First-principles data

Formula & Functional & Result \\
\hline
Ge–Si pair in GaN & VASP (PBE+U) & level above the valence edge 1.204 eV; DLTS peak temperature 776 K; luminescence energy 1.78 eV; radiative electron capture coefficient 1.39 10⁻¹³ cm³/s \\
C in 10 nm of Ga21In15N36 & VASP (HSE06 on PBE+U geometries) & level above the valence edge 0.7872 eV; barrier to electron capture 0.285 eV; log10 of the SRH lifetime -6.49 s; log10 of the internal quantum efficiency at 10 A/cm² 1.84 % \\
Sr in Al4Ga26In6N36 & HSE06 with charge correction, and PBE+U band edges corrected to HSE06 & level above the valence edge 0.9356 eV \\
Sb point defect in the GaN host & VASP (HSE06 on PBE+U geometries) & level above the valence edge 1.189 eV; luminescence energy 1.78 eV; radiative electron capture coefficient 1.97 10⁻¹³ cm³/s \\
10-nm-thick Sr-doped Ga$_{28}$In$_{8}$N$_{36}$ & VASP (PBE+U) & level above the valence edge 0.8368 eV; barrier to electron capture 0.625 eV; log10 of the SRH lifetime -3.68 s; log10 of the internal quantum efficiency at 10 A/cm² 1.93 % \\
Li–O pair in AlN & VASP (PBE+U) & level above the valence edge 1.341 eV; barrier to hole capture 0.220 eV; radiative electron capture coefficient 0.198 10⁻¹³ cm³/s \\
C–Si pair in Al$_{4}$Ga$_{32}$N$_{36}$ & VASP (PBE+U) & level above the valence edge 0.3794 eV; barrier to hole capture 5.76e-05 eV; DLTS peak temperature 172 K; radiative electron capture coefficient 4.41 10⁻¹³ cm³/s \\
30-nm-thick Ba-doped Al$_{9}$Ga$_{11}$In$_{16}$N$_{36}$ & HSE06 with charge correction & level above the valence edge 1.177 eV \\
10 nm Ga$_{20}$In$_{16}$N$_{36}$ film with Ba–O defect complexes & HSE06 with charge correction, with the valence edge from PBE+U shifted to HSE06 & level above the valence edge 0.6620 eV \\
As point defect in the Ga$_{32}$In$_{4}$N$_{36}$ host & VASP (PBE) & level above the valence edge 0.06179 eV; barrier to hole capture 0.0179 eV; luminescence energy 2.57 eV; radiative electron capture coefficient 9.11 10⁻¹³ cm³/s \\
Ca–O pair in Al$_{9}$Ga$_{27}$N$_{36}$ & VASP (PBE+U) & level above the valence edge 0.4069 eV; log10 of the hole capture coefficient -6.75 cm³/s; radiative electron capture coefficient 1.80 10⁻¹³ cm³/s \\
C point defect in the Al$_{21}$Ga$_{9}$In$_{6}$N$_{36}$ host & HSE06 with charge correction, and PBE+U band edges corrected to HSE06 & level above the valence edge 1.280 eV \\
Ga$_{20}$In$_{16}$N$_{36}$:Ca (thickness 900 nm, background doping 1e17 cm⁻³) & VASP (PBE+U) & level above the valence edge 0.4694 eV; log10 of the dark current -24.5 A/cm² \\
10-nm-thick Ba-doped Al$_{9}$Ga$_{12}$In$_{15}$N$_{36}$ & HSE06 with charge correction, with the valence edge from PBE+U shifted to HSE06 & level above the valence edge 1.157 eV \\
Ga$_{19}$In$_{17}$N$_{36}$:Ca (thickness 400 nm, background doping 1e17 cm⁻³) & VASP (PBE+U) & level above the valence edge 0.4879 eV; solar efficiency 17.4 % \\
C point defect in the Al$_{22}$Ga$_{8}$In$_{6}$N$_{36}$ host & VASP (PBE+U) & level above the valence edge 1.254 eV; log10 of the hole capture coefficient -11.1 cm³/s; DLTS peak temperature 699 K; radiative electron capture coefficient 0.241 10⁻¹³ cm³/s \\
Mg point defect in the Al$_{13}$Ga$_{23}$N$_{36}$ host & VASP (PBE+U) & level above the valence edge 0.4290 eV; barrier to hole capture 0.000873 eV; log10 of the hole capture coefficient -4.72 cm³/s; DLTS peak temperature 174 K \\
Ba–O in 10 nm of Ga18In18N36 & VASP (PBE+U) & level above the valence edge 0.6068 eV \\
C–Si pair in Al$_{12}$Ga$_{24}$N$_{36}$ & VASP (PBE+U) & level above the valence edge 0.5569 eV; barrier to hole capture 0.0113 eV; log10 of the hole capture coefficient -6.61 cm³/s \\
Ca–P pair in GaN & VASP (PBE+U) & level above the valence edge 1.003 eV; luminescence energy 1.90 eV; radiative electron capture coefficient 0.184 10⁻¹³ cm³/s \\
Sr in 30 nm of Ga18In18N36 & VASP (PBE+U) & level above the valence edge 0.7751 eV; barrier to electron capture 0.103 eV; log10 of the SRH lifetime -8.89 s; internal quantum efficiency at 1000 A/cm² 2.82 % \\
As point defect in the Al$_{6}$Ga$_{30}$N$_{36}$ host & VASP (PBE+U) & level above the valence edge 0.3157 eV; barrier to hole capture 0.00439 eV; DLTS peak temperature 150 K; radiative electron capture coefficient 7.18 10⁻¹³ cm³/s \\
C point defect in the Al$_{9}$Ga$_{27}$N$_{36}$ host & VASP (HSE06 on PBE+U geometries) & level above the valence edge 1.142 eV; barrier to hole capture 0.262 eV; DLTS peak temperature 526 K; luminescence energy 2.20 eV \\
C point defect in the Al$_{32}$In$_{4}$N$_{36}$ host & VASP (PBE+U) & level above the valence edge 1.570 eV; barrier to hole capture 0.608 eV; log10 of the hole capture coefficient -10.5 cm³/s; DLTS peak temperature 827 K \\